DFT results

DFT (r2SCAN) run on Sr2Ir4SbAs3 [P-4m2] finished: L* (CIELAB colour) = 74, redness (a*) = 5, CIE b* = 8, CIE 1976 a,b chroma = 9
r2SCAN+rVV10 run on BaMnSbF [P4/nmm], (100) surface, ending in BaMnSbF over BaMnSbF finished: local magnetic moment of the topmost Mn atoms = 4.16 μB
DFT (r2SCAN) run on Lu5Co4Si14 [P21/c] finished: mean Lu Bader volume = 13.7 Å³, mean Co Bader volume = 13.3 Å³, mean Si Bader volume = 16.6 Å³
DFT (r2SCAN) run on Mo0.375Al0.625N [P63mc], chemically disordered alloy finished: site-averaged size of the atomic-sphere spin moment on molybdenum = 0.22 μB
DFT (r2SCAN) run on TiMn12 [P-4m2] finished: K_0 = 67 GPa
DFT (r2SCAN) run on La2PtCu5 [Cmcm] finished: number of electrons in occupied 5d states per La atom = 2.3, occupied La 5d band center relative to the Fermi level = -2.80 eV, number of electrons in occupied 4f states per La atom = 0.2, occupied La 4f band center relative to the Fermi level = -2.26 eV, number of electrons in occupied 5d states per Pt atom = 9.0, occupied Pt 5d band center relative to the Fermi level = -3.26 eV
DFT (r2SCAN) run on ScPd3Ga2 [P-3m1] finished: ε″ (interband, 0.5 eV) = 56, ε″ (interband, 0.75 eV) = 34, ε″ (interband, 1 eV) = 20, ε″ (interband, 1.25 eV) = 16, ε″ (interband, 1.5 eV) = 15, ε″ (interband, 2 eV) = 10
r2SCAN+rVV10 run on TaNi2Te2Se [P21/m] finished: ε″ (interband, 3 eV) = 12, ε″ (interband, 5 eV) = 7.8
r2SCAN+SOC run on HgGa2Se2 [R-3m] finished: S (undoped, 900 K) = -164 μV K⁻¹
DFT (r2SCAN) run on Ag4Zn2Al [Cmmm] finished: L* (CIELAB colour) = 85, redness (a*) = -1, CIE b* = 1, CIE 1976 a,b chroma = 2
DFT (r2SCAN) run on SrCoZnGa2 [P4/mmm] finished: net magnetic moment μ = 0.2 μB/atom
DFT (r2SCAN) run on Sc6Ru5Pd [Immm], Ru-99 Mossbauer data finished: mean isomer shift δ with respect to metallic ruthenium = -0.13 mm/s